DFT results

## C$_{14}$H$_{26}$NiO$_6$ [P$\bar{1}$, #2]
HSE06 results
theoretical least direct gap: 4.14 eV

## NaAg$_2$PO$_4$ [I$\bar{4}$2m, #121]
HSE06 results
theoretical least direct gap: 3.06 eV
theoretical band gap with spin-orbit coupling: 1.88 eV

## Sn(OH)Br [P31]
r2SCAN+rVV10 results
theoretical least direct gap: 3.45 eV

## Ta3O7F [Cmmm]
HSE06 results
theoretical least direct gap: 4.42 eV

## Lu$_2$Se$_3$ [R$\bar{3}$m, #166]
HSE06 results
theoretical least direct gap: 3.24 eV
theoretical band gap with spin-orbit coupling: 2.43 eV

## Li$_3$Ni$_2$CoO$_6$ [C2/m, #12]
HSE06 results
theoretical least direct gap: 2.19 eV

## KCrP$_2$Se$_7$ [C2, #5]
HSE06 results
theoretical least direct gap: 2.36 eV

## Rb3LuV2O8 [P-3m1]
HSE06 results
theoretical least direct gap: 5.12 eV
theoretical band gap with spin-orbit coupling: 4.94 eV

## Rb$_2$GeAs$_2$ [Ibam, #72]
HSE06 results
theoretical least direct gap: 1.91 eV
theoretical band gap with spin-orbit coupling: 1.62 eV

## SbAsSe$_3$ [Pnma, #62]
HSE06 results
theoretical least direct gap: 0.98 eV
theoretical band gap with spin-orbit coupling: 0.89 eV

## Sr$_2$ZnAsP [Cmc2$_1$, #36]
r2SCAN+rVV10 results
theoretical least direct gap: 1.09 eV

## LaRhF$_6$ [Fm$\bar{3}$m, #225]
HSE06 results
theoretical least direct gap: 4.40 eV
theoretical band gap with spin-orbit coupling: 4.28 eV

## Ba2CaH6 [Cmce]
r2SCAN results
theoretical least direct gap: 2.80 eV

## RbTlSe$_5$ [Cm, #8]
HSE06 results
theoretical least direct gap: 1.44 eV
theoretical band gap with spin-orbit coupling: 1.15 eV
theoretical least direct gap with spin-orbit coupling: 1.38 eV

## Na2BaPuCl8 [P2/m]
HSE06 results
theoretical least direct gap: 1.59 eV

## HgSn(BO$_3$)$_2$ [R$\bar{3}$, #148]
HSE06 results
theoretical least direct gap: 3.86 eV

## Sn2O(PO4)2 [Pnma]
r2SCAN results
theoretical least direct gap: 3.29 eV
theoretical band gap with spin-orbit coupling: 3.30 eV

## SrRhOsO$_6$ [P312, #149]
HSE06 results
theoretical least direct gap: 1.21 eV

## Cs$_2$HgB$_9$Se$_9$ [P$\bar{1}$, #2]
HSE06 results
theoretical least direct gap: 2.88 eV
theoretical band gap with spin-orbit coupling: 2.86 eV
theoretical least direct gap with spin-orbit coupling: 2.88 eV

## C$_8$H$_7$BF$_4$O$_2$Si [P$\bar{1}$, #2]
HSE06 results
theoretical least direct gap: 4.58 eV
theoretical band gap with spin-orbit coupling: 4.55 eV

## GaAl$_3$Se$_6$ [P3, #143]
r2SCAN results
theoretical least direct gap: 2.76 eV

## Ti3Sn7O20 [Cmmm]
HSE06 results
theoretical least direct gap: 3.32 eV
theoretical band gap with spin-orbit coupling: 3.32 eV
energy above competing phases: 28 meV/atom

## Na$_2$Cu$_2$TeO$_6$ [C2/m, #12]
HSE06 results
theoretical least direct gap: 3.98 eV
theoretical band gap with spin-orbit coupling: 3.92 eV

## niter (KNO$_3$)
HSE06 results
theoretical least direct gap: 5.00 eV
theoretical band gap with spin-orbit coupling: 5.00 eV